{"compound": "a-(ZrO₂)₀.₈₀₂(Al₂O₃)₀.₁₉₈", "method": "r2SCAN+rVV10", "remark": "a learned potential made the glass", "harmonic specific heat at 500 K [kJ/(kg K)]": 0.625, "harmonic specific heat at 600 K [kJ/(kg K)]": 0.649}
{"compound": "cubic Sn₆SiS₈", "space_group": "F4̄3m", "method": "r2SCAN+rVV10", "formation energy from the elements [eV atom⁻¹]": -0.51}
{"compound": "MgCd7O8", "space_group": "P3m1", "system": "electrons", "method": "r2SCAN+SOC", "remark": "The undoped crystal's own electrons and holes change the coefficient by 10 μV/K or more up to 10¹⁸ per cm³ at 600 K and up to 10¹⁹ at 900 K, and the second set's often at heavier doping and lower temperature too. Those values hang on the gap, and on giving electrons and holes the same relaxation time. r2SCAN usually makes a gap too narrow. HSE06 gives these bands a gap of 1.45 eV", "thermoelectric power at 300 K and a carrier density of 1e+18 cm⁻³ [uV/K]": -238, "thermoelectric power at 300 K and a carrier density of 1e+19 cm⁻³ [uV/K]": -88, "thermoelectric power at 300 K and a carrier density of 1e+20 cm⁻³ [uV/K]": -28}
{"compound": "tetragonal Zr₂NbIn(1 1 0)", "space_group": "P4/mmm", "system": "5.0 Å slab", "method": "rMS-RPBEl", "remark": "doubtful: it includes the strain energy of another functional's geometry", "surface energy [J/m²]": 1.57}
{"compound": "orthorhombic LaRhPdAu", "space_group": "Pmmm", "method": "r2SCAN meta-GGA", "nearest-neighbour bond length d(La–Rh) [Å]": 2.90, "nearest-neighbour bond length d(Pd–Au) [Å]": 2.90}
{"compound": "CaSrSTe", "space_group": "R3m", "method": "optB88-vdW", "formation energy from the elements [eV atom⁻¹]": -2.17}
{"compound": "orthorhombic neodymium oxytungstate (Nd₂WO₆)", "space_group": "P2₁2₁2₁", "system": "temp. 600 K", "method": "r2SCAN meta-GGA", "frequency at 50% cumulative lattice thermal conductivity for 100 nm grains [cm^-1]": 47, "frequency at 90% cumulative lattice thermal conductivity for 100 nm grains [cm^-1]": 138}
{"compound": "ZnCr5Se8", "space_group": "F-43m", "system": "at 300 K", "method": "r2SCAN meta-GGA", "frequency at 50% cumulative lattice thermal conductivity for 100 nm grains [cm^-1]": 54, "frequency at 90% cumulative lattice thermal conductivity for 100 nm grains [cm^-1]": 128}
{"compound": "Li2PbGeSe2S2", "space_group": "C2", "method": "r2SCAN meta-GGA", "ΔE(VB1–VB2) [eV]": 0.24}
{"compound": "orthorhombic Sc₆ZrTa", "space_group": "Pmm2", "method": "r2SCAN meta-GGA", "crystallographic density Dx [g/cc]": 4.868, "average nearest-neighbor distance [Å]": 3.114, "length of lattice vector a [Å]": 5.065, "unit-cell parameter b [Å]": 6.474, "lattice constant c [Å]": 5.638, "avg. NN distance at the Ta site (12 neighbors) [Å]": 3.168}
{"compound": "NASICON-type SrTi₄(PO₄)₆", "system": "temp. 300 K", "method": "r2SCAN meta-GGA", "phonon thermal conductivity (κph) [W/(m·K)]": 1.4, "lattice thermal conductivity without isotope scattering [W/(m·K)]": 1.4, "lattice thermal conductivity κL for 100 nm grains [W/(m·K)]": 1.4, "thermal diffusivity of the lattice [mm²/s]": 0.68, "isochoric volumetric heat capacity [MJ/(m³ K)]": 2.07, "heat-capacity-weighted anharmonic phonon linewidth as a percentage of frequency": 4.2}
{"compound": "Cu2SiTe3", "space_group": "Cc", "system": "Mg on Cu's site, site 4a at 0 0.09 0, in the growth that favours it most", "method": "r2SCAN+rVV10 with HSE06 band edges", "formation energy ΔEf with the Fermi level at the center of the bandgap [eV]": 1.06}